First-principles data

Q: What does the RPA on the bulk modulus (on r2SCAN's orbitals) give for Hf2CoCuGe2 (hafnium cobalt copper germanide) in P3m1, no. 156?
A: The RPA bulk modulus is 152 GPa.

Task: estimate the the RPA on the bulk modulus (on r2SCAN's orbitals) result for intermetallic Ag6ZnAl in P-6m2, no. 187.
Answer: RPA bulk modulus 107 GPa